Calculated properties

Within DFT (r2SCAN), K2RhAgH6 (P-3m1) is found to have a K 3p PDOS per atom integrated over occupied states of 6.0, an occupied K 3p band centre relative to the VBM of -13.17 eV, a Rh 4d PDOS per atom integrated over occupied states of 8.4, an occupied Rh 4d band centre relative to the VBM of -1.74 eV, an Ag 4d PDOS per atom integrated over occupied states of 9.9 and an occupied Ag 4d band centre relative to the VBM of -2.77 eV.
RuCo3La2Si4 (P-4m2, no. 115) was studied in DFT (r2SCAN), where its La 5d PDOS per atom integrated over occupied states equals 2.3, its occupied La 5d band centre relative to E_F equals -2.89 eV, its La 4f PDOS per atom integrated over occupied states equals 0.2, its occupied La 4f band centre relative to E_F equals -2.01 eV, its Co 3d PDOS per atom integrated over occupied states equals 8.0 and its occupied Co 3d band centre relative to E_F equals -1.87 eV.
aluminum orthotantalate (C2/m, no. 12) was studied in DFT (r2SCAN), where its Al 3p PDOS per atom integrated over occupied states equals 0.6, its occupied Al 3p band centre relative to the VBM equals -3.65 eV, its Ta 5d PDOS per atom integrated over occupied states equals 2.3, its occupied Ta 5d band centre relative to the VBM equals -3.50 eV, its O 2p PDOS per atom integrated over occupied states equals 5.0 and its occupied O 2p band centre relative to the VBM equals -2.33 eV.
Within r2SCAN+U, FeMg2SbO6 (R3, no. 146) is found to have an O 2p PDOS per atom integrated over occupied states of 5.2 and an occupied O 2p band centre relative to the VBM of -2.29 eV.
Within DFT (r2SCAN), Ti8C3P2N3 (P-3m1) is found to have a Ti 3d PDOS per atom integrated over occupied states of 2.7, an occupied Ti 3d band centre relative to E_F of -3.25 eV, a C 2p PDOS per atom integrated over occupied states of 3.3, an occupied C 2p band centre relative to E_F of -3.30 eV, a P 3p PDOS per atom integrated over occupied states of 3.7 and an occupied P 3p band centre relative to E_F of -3.69 eV.
BaRbPTe4 (P21/m, no. 11) was studied in r2SCAN+rVV10, where its Rb 4p PDOS per atom integrated over occupied states equals 6.0, its occupied Rb 4p band centre relative to the VBM equals -11.30 eV, its Ba 5p PDOS per atom integrated over occupied states equals 6.0, its occupied Ba 5p band centre relative to the VBM equals -13.12 eV, its P 3p PDOS per atom integrated over occupied states equals 3.2 and its occupied P 3p band centre relative to the VBM equals -5.67 eV.
Within r2SCAN+rVV10, C10H12MnO4P (P-1, no. 2) is found to have a Mn 3d PDOS per atom integrated over occupied states of 6.0, an occupied Mn 3d band centre relative to the VBM of -1.71 eV, a H 1s PDOS per atom integrated over occupied states of 0.7, an occupied H 1s band centre relative to the VBM of -4.73 eV, a C 2p PDOS per atom integrated over occupied states of 2.7 and an occupied C 2p band centre relative to the VBM of -4.79 eV.
Within DFT (r2SCAN), La2Rh4Ge3Bi (P-4m2, no. 115) is found to have a Bi 6p PDOS per atom integrated over occupied states of 3.0 and an occupied Bi 6p band centre relative to E_F of -3.86 eV.
BiYLaTe (R3m, no. 160) was studied in r2SCAN+rVV10, where its Bi 6p PDOS per atom integrated over occupied states equals 3.8, its occupied Bi 6p band centre relative to E_F equals -2.64 eV, its Te 5s PDOS per atom integrated over occupied states equals 1.6, its occupied Te 5s band centre relative to E_F equals -12.49 eV, its Te 5p PDOS per atom integrated over occupied states equals 4.5 and its occupied Te 5p band centre relative to E_F equals -4.25 eV.
Ga4AuAg3Ca2 (P-4m2, no. 115) was studied in DFT (r2SCAN), where its Ga 4p PDOS per atom integrated over occupied states equals 2.6 and its occupied Ga 4p band centre relative to E_F equals -2.74 eV.
Within DFT (r2SCAN), MnPd5Ge (P4/mmm) is found to have a Mn 3d PDOS per atom integrated over occupied states of 5.4, an occupied Mn 3d band centre relative to E_F of -2.89 eV, a Pd 4d PDOS per atom integrated over occupied states of 9.4, an occupied Pd 4d band centre relative to E_F of -2.73 eV, a Ge 4s PDOS per atom integrated over occupied states of 1.4 and an occupied Ge 4s band centre relative to E_F of -9.39 eV.
Within r2SCAN+rVV10, C5H11NO2S (C2/c, no. 15) is found to have a N 2p PDOS per atom integrated over occupied states of 3.9, an occupied N 2p band centre relative to the VBM of -7.78 eV, a S 3p PDOS per atom integrated over occupied states of 4.0 and an occupied S 3p band centre relative to the VBM of -2.28 eV.
Within DFT (r2SCAN), Ni9Ge2Si (P4/mmm, no. 123) is found to have a Ni 3d PDOS per atom integrated over occupied states of 8.9, an occupied Ni 3d band centre relative to E_F of -2.07 eV, a Ge 4s PDOS per atom integrated over occupied states of 1.5, an occupied Ge 4s band centre relative to E_F of -9.84 eV, a Ge 4p PDOS per atom integrated over occupied states of 3.0 and an occupied Ge 4p band centre relative to E_F of -5.01 eV.
AlIrNiMn (F-43m, no. 216) was studied in DFT (r2SCAN), where its Al 3p PDOS per atom integrated over occupied states equals 2.5 and its occupied Al 3p band centre relative to E_F equals -4.39 eV.
TlGeBrF6 (P1, no. 1) was studied in DFT (r2SCAN), where its Ge 4p PDOS per atom integrated over occupied states equals 0.7, its occupied Ge 4p band centre relative to the VBM equals -4.78 eV, its Br 4p PDOS per atom integrated over occupied states equals 5.0, its occupied Br 4p band centre relative to the VBM equals -0.90 eV, its F 2p PDOS per atom integrated over occupied states equals 5.6 and its occupied F 2p band centre relative to the VBM equals -2.85 eV.
Zn2Ru2CaB (P4/mmm, no. 123) was studied in DFT (r2SCAN), where its Ru 4d PDOS per atom integrated over occupied states equals 7.7, its occupied Ru 4d band centre relative to E_F equals -2.12 eV, its Zn 3d PDOS per atom integrated over occupied states equals 10, its occupied Zn 3d band centre relative to E_F equals -6.99 eV, its B 2p PDOS per atom integrated over occupied states equals 2.5 and its occupied B 2p band centre relative to E_F equals -3.21 eV.